C6H20Cl2N4O4S (C2/c); r2SCAN+rVV10; energy above hull 286 meV/atom; cohesive energy 3.85 eV/atom; density 1.60 g/cm³
melt-quenched amorphous Fe66B29C5; r²SCAN (remark: a learned potential made the glass); density 7.054 g/cm³; mean coordination 11.645; mean bond length 2.386 Å; formation energy 0.027 eV/atom
BaMgCrF7 (P21/c); r2SCAN+U; net moment 0.3 μB per atom
ullmannite-type PdSbSe; r²SCAN; electrons per atom (filled shells, Se 4p) 4.5; band centre from the Fermi level (filled shells, Se 4p) -3.70 eV
ScIrAs (P-62m); r²SCAN; energy of formation -1.1 eV per atom
C18H10Cl2O2 (P-1); r2SCAN+rVV10; distance to the next valence band 0.08 eV
BaNiF6 (R-3m), +2% uniaxial strain along [1-100]; r²SCAN; lowest optical phonon at the zone centre (negative if imaginary) -37.90 cm⁻¹; mean electronic relative permittivity 2.862; long-wavelength refractive index (mean over directions) 1.692
SrSc2Pt9 (R-3m); r²SCAN; field gradient Vzz (Sr) 7.95 ×10²¹ V/m²; field gradient's asymmetry (Sr) 0.00; quadrupole coupling size (Sr) 58.6 MHz; highest NQR line (Sr) 9.77 MHz; field gradient Vzz (Sc) 0.24 ×10²¹ V/m²; field gradient's asymmetry (Sc) 0.00